DFT results

Task: estimate the r2SCAN, intrinsic part, bands filled at 300 K result for Hf5Sb4 (P63/mcm).
Answer: σSH (r2SCAN) -866 ħ/e S/cm and r2SCAN spin Hall conductivity with spin polarization parallel to the spin current 119 ħ/e S/cm